| formula | symmetry | system | theory | remark | result |
|---|---|---|---|---|---|
| Zr<sub>2</sub>Se<sub>2</sub>S | C2/c, #15 | - | r2SCAN meta-GGA | - | Drude plasma energy ħΩ_p 3.18 eV; rms electron group velocity at E<sub>F</sub> 4.15 ×10⁵ m/s; bulk resistivity × electron mean free path 21.7 ×10⁻¹⁶ Ω m²; ħω_p,min 2.39 eV; largest principal plasma frequency 4.05 eV; best-axis ρλ 14.8 ×10⁻¹⁶ Ω m² |
| TaBTe | R-3m, #166 | - | LDA (VWN) | - | density of electronic states g(E) within roughly 0.2 eV on either side of the Fermi level 0.161 states/eV per atom |
| Ca<sub>8</sub>In<sub>2</sub>Ge | C2/m, #12 | - | r2SCAN meta-GGA | - | modulus of rigidity (G) 18.4 GPa; Young's modulus (Y) 45.2 GPa; Poisson ratio (ν) 0.23; mass density 2.92 g/cc; bulk modulus 27.1 GPa; universal anisotropy index A^U 1.1 |
| Ba<sub>3</sub>Bi<sub>2</sub>O<sub>6</sub> | P-1, #2 | electron carriers | HSE06+SOC | - | (S²σ/τ)_max at T = 300 K 5.3 ×10¹⁰ W/(m K² s); (S²σ/τ)_max at T = 600 K 4.9 ×10¹⁰ W/(m K² s); (S²σ/τ)_max at T = 900 K 5.3 ×10¹⁰ W/(m K² s) |
| platinum disulfide (PtS<sub>2</sub>) | R-3m, #166 | interstitial H atom (H<sub>i</sub>) | r2SCAN+rVV10 with HSE06 band edges | - | E(+/0) - E<sub>VBM</sub> 1.08 eV; donor ionization energy (+/0) 0.68 eV; acceptor ionization energy (0/-) 1.43 eV; E<sub>CBM</sub> - E(0/-) 0.33 eV |
| Mg<sub>2</sub>HfZrAu<sub>4</sub> | P4/mmm, #123 | - | HSE06 hybrid DFT | doubtful: it includes the strain energy of another functional's geometry | E<sub>form</sub> -0.59 eV per atom |
| NiPt<sub>3</sub> | P-6m2, #187 | - | r2SCAN meta-GGA | - | cohesive energy (E<sub>coh</sub>) 5.43 eV per atom; mass density 18.49 g/cc |
| TiNiRu5 | P4/mmm | - | PET-OMat-S (machine-learned potential) | - | lowest optical-branch frequency at the BZ center (negative for an imaginary mode) 74.74 cm-1 |
| CrNbO4 | I41md | - | r2SCAN+U and HSE06 | signs depend on the cell's orientation | piezoelectric stress coefficient e<sub>15</sub> -1.42 C/m2; piezoelectric stress coefficient e<sub>31</sub> 0.19 C/m2; piezoelectric stress coefficient e<sub>33</sub> -0.69 C/m2 |
| InGa<sub>3</sub>P<sub>3</sub>Bi | R3m, #160 | - | DFT (PBEsol) | - | average volume per atom 23.7 Å3/atom |
| CaMn<sub>3</sub>(P<sub>2</sub>O<sub>7</sub>)<sub>2</sub> | P2<sub>1</sub>/c, #14 | - | r2SCAN+U | - | bulk modulus divided by modulus of rigidity 2.14; speed of sound (longitudinal) 6.49 km/s; transverse wave speed c<sub>T</sub> 3.48 km/s; Debye sound velocity v<sub>D</sub> 3.89 km/s; Debye temperature T<sub>D</sub> 508 K; minimum lattice contribution to the thermal conductivity 1.4 W m-1 K-1 |
| Sc<sub>4</sub>CoGa<sub>12</sub> | Im-3m, #229 | - | r2SCAN meta-GGA | - | wavelength of the dip in R(λ) 460 nm; reflectivity at the dip 56 % |
| AgZn<sub>2</sub>GaSe<sub>4</sub> | I-42m, #121 | - | HSE06 hybrid DFT | - | computed direct band gap 1.89 eV |
| BaSrMg<sub>2</sub>Si<sub>2</sub> | P4mm, #99 | -2.4% uniaxial strain along [100] | r2SCAN meta-GGA | - | average volume per atom 26.8 Å3/atom |
| Pt<sub>7</sub>Zn | Fm-3m, #225 | - | PET-OMat-S (machine-learned potential) | - | Hill shear modulus 52.00 GPa; Hill-averaged Young's modulus 144.3 GPa; second-order elastic constant C<sub>11</sub> 257.8 GPa; second-order elastic constant C<sub>12</sub> 192.6 GPa; second-order elastic constant C<sub>44</sub> 71.16 GPa; ν (Hill average) 0.388 |
| crystalline Zn<sub>3</sub>Ni on an a-HfO<sub>2</sub> substrate, interfacial oxygen 2 nm⁻² | - | - | r2SCAN meta-GGA | a learned potential made the glass | work function of the separated electrode 4.832 eV; unrelaxed work of separation 2.173 J m-2 |
| Ni<sub>3</sub>VS<sub>4</sub> | P-43m, #215 | - | r2SCAN meta-GGA | - | asymmetry parameter η of the S EFG tensor 0.00; S quadrupolar coupling constant C<sub>Q</sub> (absolute value) 9.27 MHz; highest S NQR frequency 4.63 MHz |
| NiRu<sub>3</sub>Sb<sub>8</sub> | P2/m, #10 | - | r2SCAN meta-GGA | - | magnetic moment at the Ni site 0.04 Bohr magnetons |
| C2/m NbAs2(20-1) on F-43m CdTe(110) | - | - | r2SCAN+rVV10 | this method failed a lab check: work of separation | work per unit area to separate the interface into two free surfaces 0.61 J m-2 |
| zinc indium telluride (ZnIn<sub>2</sub>Te<sub>4</sub>) | I-4, #82 | electron carriers | r2SCAN+SOC | - | (S²σ/τ)_max at T = 300 K 10 ×10¹⁰ W/(m K² s); (S²σ/τ)_max at T = 600 K 35 ×10¹⁰ W/(m K² s); (S²σ/τ)_max at T = 900 K 63 ×10¹⁰ W/(m K² s) |
| MgMoTeO6 | P21212 | O vacancy, site 4c at 0.15 0.28 0.57 | r2SCAN+rVV10 with HSE06 band edges | further charges may be stable | emission bandwidth at 300 K for hole capture by a center of charge +1 0.70 eV |
| mu-Ta<sub>7</sub>Ni<sub>6</sub> | - | (10-11) slab, no spin | r2SCAN meta-GGA | - | E<sub>surf</sub> 2.84 J m-2 |
| K<sub>3</sub>Ta<sub>2</sub>S<sub>11</sub> | C2/c, #15 | (1 0 0) slab, K termination above S and S, from the bulk band edges | HSE06 hybrid DFT | - | valence band maximum below the vacuum level 5.08 eV |
| La<sub>2</sub>H<sub>4</sub>S | R-3m, #166 | - | r2SCAN meta-GGA | - | energy above the convex hull 0.0 meV/atom; cohesive energy (E<sub>coh</sub>) 4.08 eV per atom; mass density 5.06 g/cc |
| RbCoBr<sub>2</sub>F | P2<sub>1</sub>/m, #11 | - | r2SCAN+U+rVV10 | - | effective mass of holes in the b direction 4.4 mₑ; c-axis hole mass m<sub>h</sub>,c 13 mₑ |
| YFeCoSi<sub>2</sub> | I-4m2, #119 | - | r2SCAN meta-GGA | - | electric field gradient V<sub>zz</sub> at Y -4.39 ×10²¹ V/m²; asymmetry parameter η of the Y EFG tensor 0.00; electric field gradient V<sub>zz</sub> at Fe -0.42 ×10²¹ V/m²; asymmetry parameter η of the Fe EFG tensor 0.00; electric field gradient V<sub>zz</sub> at Co -1.56 ×10²¹ V/m²; asymmetry parameter η of the Co EFG tensor 0.00 |
| rhombohedral RbTbSe<sub>2</sub>(0001)/rhombohedral Bi<sub>2</sub>GeTe<sub>4</sub>(0001) junction | - | - | r2SCAN+rVV10 | - | work per unit area to separate the interface into two free surfaces 0.24 J m-2; shortest interatomic distance across the interface 3.83 Å |
| NiAuIn4 | P4/mmm | - | r2SCAN meta-GGA | metallic, and in good metals electrons carry most of the heat | electronic part of the thermal conductivity at 300 K derived from the electrical resistivity via the W–F law 110 W m-1 K-1; bulk modulus divided by modulus of rigidity 2.54; speed of sound (longitudinal) 3.74 km/s; transverse wave speed c<sub>T</sub> 1.90 km/s; Debye sound velocity v<sub>D</sub> 2.13 km/s; Debye temperature T<sub>D</sub> 228 K; minimum lattice contribution to the thermal conductivity 0.54 W m-1 K-1 |
| Na<sub>4</sub>BeBr<sub>6</sub> | Cc, #9 | - | r2SCAN+rVV10 | - | Br 4p electron count per atom (filled states) 5.6; mean energy of the filled bromine 4p states measured from the valence band edge -1.02 eV |
| Rb<sub>2</sub>PtSe<sub>2</sub> | Immm, #71 | (1 1 0) slab | r2SCAN+rVV10 | - | valence band maximum below the vacuum level 2.99 eV |
| LiCu<sub>2</sub>TaSeS<sub>3</sub> | Imm2, #44 | - | HSE06 hybrid DFT | - | computed energy gap 2.79 eV |
| trigonal MgBr<sub>2</sub>(0001) with a rhombohedral Sb(0001) overlayer | - | - | r2SCAN+rVV10 with HSE06 band edges | this method failed a lab check: a barrier's change between two metals on one substrate | electron injection barrier 1.71 eV; hole injection barrier 3.75 eV |